Computed values

DFT (PBEsol) gives chromium(III) telluride (Cr2Te3) (R-3, rhombohedral) a total spin moment of 0.13 μB per formula unit.

DFT (r2SCAN) predicts that Y7Pt3 (P63mc, hexagonal) has a magnetic moment of 2.5 μB/formula unit.

r²SCAN+rVV10 predicts that BiMoS3 (P63mc, hexagonal) has a total moment μ_tot of 0.00 μB per formula unit.

DFT (r2SCAN) predicts that Rh3Bi2S2 (C2/m, monoclinic) has a total moment μ_tot of 0.00 μB per formula unit.

DFT (r2SCAN) predicts that Ra3PbO (Pm-3m, cubic) has a magnetic moment of 0.00 μB per formula unit.

r²SCAN+U predicts that MgVO2 (Fd-3m, cubic) has a magnetic moment of 0.00 μB per formula unit.

DFT (r2SCAN) gives CeRh6Si4 (P-6m2) (remark: the magnetic order is undecided) a magnetic moment per formula unit of 0.00 μB.

DFT (PBEsol) gives MgZrFe4 (F-43m, cubic) a total spin moment of 5.52 μB/formula unit.

HSE06+D3 predicts that Ga5As5H5I2BrCl2 (Pmn21, orthorhombic) has a net moment per formula unit of 0.00 μB.

DFT (r2SCAN) predicts that Ti3NbIn2N2 (P3m1, trigonal) (remark: the magnetic order is undecided) has a net magnetic moment of 0.14 μB per formula unit.

TASK gives C4H12Cl2CoN20 (P4nc, tetragonal) (remark: other calculations of this phase find no net moment) a magnetic moment of 1.01 μB/formula unit.

PBE+D3(BJ)+U predicts that AgNdO2 (I41/amd, tetragonal) (remark: another spin order may be lower) has a net magnetic moment of 2.97 μB per formula unit.

DFT (r2SCAN) predicts that LiSrH2I (P4mm, tetragonal) has a M_tot per f.u. of 0.00 μB.

DFT (r2SCAN) predicts that MgFe6P4 (P-6m2, hexagonal) has a total magnetic moment of 5.8 μB/formula unit.

DFT (PBE) predicts that aluminum antimonate (AlSbO4) (P2/c, monoclinic) has a net moment per formula unit of 0.00 μB.

r²SCAN+rVV10 gives ThBi (Pm-3m) a M_tot per f.u. of 0.73 μB.

DFT (r2SCAN) gives KReN2 (P63/mmc) a total magnetic moment of 0.00 μB/formula unit.

r²SCAN+rVV10 predicts that Li3P (Fm-3m) has a total spin moment per formula unit of 0.00 μB.

DFT (r2SCAN) gives Li6NiZn2Si3 (I-4m2, tetragonal) a total magnetic moment of 0.00 μB per formula unit.

HSE06+D3 gives AgIn2SbTe2 (I-4m2, tetragonal) a net magnetic moment of 0.00 μB/formula unit.

DFT (r2SCAN) predicts that LiCaMg (Cmcm, orthorhombic) has a M_tot per f.u. of 0.00 μB.

DFT (r2SCAN) gives AgCu8Be4AuSi4B2S20 (I-4, tetragonal) a total spin moment of 0.00 μB/formula unit.

r²SCAN+rVV10 gives CdWN2 (P63/mmc, hexagonal) a total spin moment per formula unit of 0.00 μB.

DFT (r2SCAN) gives Fe5SbO8 (C2, monoclinic) a magnetic moment per formula unit of 0.17 μB.

DFT (PBE) gives willemite-II silicon nitride (I-43d, cubic) a total magnetic moment of 0.00 μB/formula unit.

DFT (r2SCAN) gives KNaLa2O4 (I-4m2, tetragonal) a total moment μ_tot of 0.00 μB per formula unit.

r²SCAN+rVV10 predicts that Ga2Al4As6H (P1, triclinic) has a magnetic moment per formula unit of 0.00 μB.

DFT (r2SCAN) predicts that α-CoV2O6 (C2/m) has a net magnetic moment of 3.00 μB/formula unit.

DFT (r2SCAN) predicts that Sc2Mn3RhSi4 (P-4m2, tetragonal) has a magnetic moment of 1.41 μB/formula unit.

r²SCAN+U predicts that magnesiochromite (magnesium chromite) has a net magnetic moment of 0.00 μB/formula unit.

r²SCAN+rVV10 predicts that C18H6Mn3O12 (P21/c, monoclinic) has a net moment per formula unit of 1.67 μB.

r²SCAN+rVV10 gives HgIn2GaSnP5 (P21) a total moment μ_tot of 0.00 μB per formula unit.